Computed values

GaAs0.125Sb0.875/AlAs0.125Sb0.875 on AlAs0.125Sb0.875(001) was studied in HSE06+SOC, where its conduction band step from GaAs0.125Sb0.875 to AlAs0.125Sb0.875 equals 0.572 eV, its valence band step from AlAs0.125Sb0.875 to GaAs0.125Sb0.875 equals 0.491 eV, its calculated band gap of GaAs0.125Sb0.875 equals 0.455 eV and its calculated band gap of AlAs0.125Sb0.875 equals 1.518 eV.
Within r2SCAN, Y4Pt (space group #87) (remark: metallic, and in good metals electrons carry most of the heat) is found to have a Pugh ratio (K/G) of 2.36, a longitudinal sound velocity v_L of 3.62 km s⁻¹, a transverse sound velocity of 1.88 km s⁻¹, a mean sound speed of 2.11 km s⁻¹, a θ_D of 205 K and a minimum lattice thermal conductivity of 0.44 W m-1 K-1.
Sr3Pd4Zn4 (space group Immm) was studied in r2SCAN, where its stiffness coefficient c11 equals 73.9 GPa, its stiffness coefficient c12 equals 38.5 GPa, its stiffness coefficient c13 equals 53.6 GPa, its stiffness coefficient c22 equals 107 GPa, its stiffness coefficient c23 equals 64.8 GPa and its stiffness coefficient c33 equals 104 GPa.
Within r²SCAN+rVV10, BaRh4Bi12 (space group #204) is found to have an average Bader volume of Ba of 27.1 Å³, an average Bader volume of Rh of 20.7 Å³ and an average Bader volume of Bi of 29.5 Å³.
Within SevenNet-l3i5 (machine-learned potential), CaAgBr4 (space group #140) is found to have a wavenumber of the lowest-lying optical phonon at the Brillouin zone centre (negative if imaginary) of 26.80 cm-1.
Within r²SCAN+rVV10, glassy silicon potassium oxide (K/(Si+K) = 0.12) (remark: a learned potential made the glass; the cells have voids) is found to have a mass per unit volume of 2.22 g/cm³.
La2Cu3InSn4 (space group P-4m2) was studied in r2SCAN, where its CIELAB lightness equals 80, its color coordinate a* equals 0.00, its CIELAB b* equals 0.00 and its chroma C* equals 0.00.
Within r2SCAN, CuInZrS3 (space group #11) is found to have an energy above the hull (EAH) of 43 meV per atom, a cohesive energy (E_coh) of 4.57 eV per atom and a theoretical density of 4.58 g/cm³.
Sc3Au2In (space group #123) was studied in r2SCAN, where its Re(ε) at 633 nm equals -0.80 and its imaginary dielectric function ε_2(633 nm) equals 14.
Within G0W0 with spin-orbit coupling, Ga2GeTe (space group #122) is found to have a calculated energy gap of 1.01 eV.
Within PBEsol, BaBeSnO4 (space group #8) is found to have a volume of 15.7 Å³/atom.
Within r2SCAN, the (012) surface of CsGaSCl2 (space group #62) (remark: perhaps lowered by a distortion) is found to have a surface energy σ of 0.17 J/m2.